DFT results

Crystal; Space group; Case; Method; Remark; Result
bilayer CuSe2Cl; -; -; r2SCAN+rVV10; -; "work of separation W_sep 0.283 J/m2; ks 21.1 GPa/nm; vertical distance between the layers' facing surface atoms 2.31 Å"
Sm3TaO7; Cmcm; -; r2SCAN shifted to the HSE06 gap; 4f levels left out; "photon energy at which the direct absorption coefficient reaches 1 μm⁻¹ 5.45 eV; calculated absorption onset energy minus bandgap 0.34 eV; photon energy at which the direct absorption coefficient reaches 10 μm⁻¹ 5.89 eV; optical absorption coefficient for vertical transitions at a wavelength of 589 nm 0.00 per μm; ideal solar cell efficiency for a 0.5 μm thick absorber with direct absorption only 0.0 %"
LaY2Pd2AgIn3; Amm2; -; r2SCAN; -; "real part of the relative permittivity at 633 nm 0.20; imaginary dielectric function ε2(633 nm) 20"
BaSrIr2N2; P-4m2; -; r2SCAN; -; bulk modulus B0 116 GPa
Y6Zn23; Fm-3m; (100) facet, outermost layer 4 Zn, subsurface Y4Zn3; r2SCAN; -; E_vac − EF 4.25 eV
Ti2Ni2GaBi; I-42d; -; r2SCAN; -; static dielectric constant ε0 29.6
La2AgIn8; P4/mmm; -; r2SCAN; -; "La 5d partial density of states at the Fermi level per eV per La atom 0.52; La 4f partial density of states at the Fermi level per eV per La atom 0.14; Ag 4d partial density of states at the Fermi level per eV per Ag atom 0.074; In 5s partial density of states at the Fermi level per eV per In atom 0.087; In 5p partial density of states at the Fermi level per eV per In atom 0.29"
C2H5Cu2N5O5S; P21/c; -; r2SCAN+rVV10; -; "number of electrons in occupied 3d states per Cu atom 9.3; barycentre of the filled part of the Cu 3d band referenced to the valence band edge Ev -2.27 eV; number of electrons in occupied 2p states per C atom 1.9; barycentre of the filled part of the C 2p band referenced to the valence band edge Ev -6.69 eV; number of electrons in occupied 2p states per O atom 5.0; barycentre of the filled part of the O 2p band referenced to the valence band edge Ev -3.88 eV"
YMg11Au; C2/m; -; r2SCAN; -; "C11 94.2 GPa; C12 22.1 GPa; C13 24.1 GPa; C22 86.1 GPa; C23 34.2 GPa; C33 85.3 GPa"
HfNi2Cu; Pmmn; -; r2SCAN; -; "L* value 78; CIELAB a* (+ red, − green) 1; CIELAB b* 2; C* (CIELAB color) 2"
Ga2SiSe; I-42d; Pm on Ga's site; r2SCAN with HSE06 band edges; -; emission FWHM at 300 K for electron capture in charge state +2 0.31 eV
ScS2; C2/m; on the lattice of LuS2; r2SCAN; -; static dielectric constant ε0 15.8
FeIr3; Imm2; -; r2SCAN; metallic, and in good metals electrons carry most of the heat; "bulk-to-shear modulus ratio 2.00; longitudinal wave velocity 5.23 km s⁻¹; transverse wave speed cT 2.86 km s⁻¹; vm 3.19 km s⁻¹; Debye temperature 396 K; minimum phonon thermal conductivity 1.1 W/mK"
Cu3SbS4; Pmn2_1; holes; r2SCAN with spin–orbit coupling; The undoped crystal's own electrons and holes change the coefficient by 10 μV/K or more up to 10²⁰ per cm³ at 300 K, up to 10²⁰ at 600 K and up to 10²¹ at 900 K, and the second set's often at heavier doping and lower temperature too. Those values, of which some even have their sign reversed, hang on the gap, and on giving electrons and holes the same relaxation time. r2SCAN usually makes a gap too narrow. HSE06 gives these bands a gap of 0.49 eV; "peak τ-scaled power factor σS²/τ at 300 K 8.9 ×10¹⁰ W/(m K² s); peak τ-scaled power factor σS²/τ at 600 K 25 ×10¹⁰ W/(m K² s); peak τ-scaled power factor σS²/τ at 900 K 34 ×10¹⁰ W/(m K² s)"
gallium antimonate; P2_1/c; at 300 K; r2SCAN; -; "phonon frequency at which cumulative κ_lat reaches 50% of the total 102 cm⁻¹; phonon frequency at which cumulative κ_lat reaches 90% of the total 236 cm⁻¹"
anti-PbCl2-type caesium sulfide; -; -; r2SCAN+rVV10; -; average electron effective mass 0.36 mₑ
Cu2MgSiSeS3; Cm; Al replacing Si (AlSi); r2SCAN with HSE06 band edges; -; "(0/-1) acceptor level above the valence band 0.17 eV; (0/-1) acceptor level below the conduction band 2.52 eV"
AgAuBr2Cl2; C2/c; -; r2SCAN+rVV10; -; calculated bandgap 0.76 eV
CuGeSe2; R-3m; on the lattice of SnGeSe2; PBEsol; -; calculated bandgap 0.00 eV
LaBiCu2O2S2; P4mm; -; r2SCAN; -; "energy above the ground-state hull 2 meV per atom; cohesive energy 4.71 eV per atom; density ρ 7.18 g cm⁻³; spin-orbit-corrected formation energy per atom -1.457 eV per atom"
KNpVBr6; P-31c; -; r2SCAN+U+rVV10; -; enthalpy of formation -1.67 eV per atom
monoclinic aluminium niobate; -; vacant Al site (VAl); r2SCAN with HSE06 band edges; further charges may be stable; "(+2/+1) double donor level above the valence band 1.26 eV; (+2/+1) double donor level below the conduction band 3.86 eV; (+1/-1) transition level above the valence band 1.81 eV; (+1/-1) transition level below the conduction band 3.30 eV; (-2/-3) triple acceptor level above the valence band 2.42 eV; (-2/-3) triple acceptor level below the conduction band 2.70 eV"
CsMgBi; P63/mmc; -; HSE06 with spin-orbit coupling; -; calculated bandgap 0.00 eV
La2FeCuN; P4/mmm; -; r2SCAN; -; "principal component of the electric field gradient at the lanthanum site -24.4 ×10²¹ V/m²; La-site field-gradient asymmetry parameter 0.12; magnitude of the La quadrupole coupling constant 121 MHz; highest ν_NQR(La) 26.0 MHz; principal component of the electric field gradient at the iron site -7.55 ×10²¹ V/m²; Fe-site field-gradient asymmetry parameter 0.00"
ScCu; Cmcm; -; r2SCAN; -; "magnitude of the Cu quadrupole coupling constant 23.5 MHz; highest ν_NQR(Cu) 13.3 MHz"
cubic GaP(110) on a rhombohedral B6As(10-11) substrate; -; -; r2SCAN+rVV10 with HSE06 band edges; -; "barrier height for holes going from GaP to B6As 0.750 eV; barrier height for electrons going from B6As to GaP -0.429 eV"
rutile-like cobalt(II) dicyanamide; -; Fe replacing Co (FeCo), 1 in 4; HSE06; -; "calculated width of the largest electronic gap close to EF 3.644 eV; calculated energy gap between occupied and unoccupied states 3.644 eV; total spin moment ms of the cell 3 Bohr magnetons; highest spin magnetic moment among all atomic sites 0.894 Bohr magnetons"
NiCd; Cmcm; -; r2SCAN; -; bulk modulus B0 118 GPa
CsK2Cu3C6; C2/m; -; HSE06; -; enthalpy of formation 0.25 eV per atom
GdPt2Si2; P4/nmm; -; r2SCAN; -; "dNN(Pt–Si) 2.40 Å; dNN(Gd–Si) 3.20 Å"
ScHf3P4; P2/c; -; r2SCAN; -; "principal component of the electric field gradient at the scandium site -0.26 ×10²¹ V/m²; Sc-site field-gradient asymmetry parameter 0.23; magnitude of the Sc quadrupole coupling constant 1.40 MHz; highest ν_NQR(Sc) 0.298 MHz"
NaFeAmWO6; P2_1; -; r2SCAN+U; -; "energy above the ground-state hull 7 meV per atom; density ρ 8.32 g cm⁻³"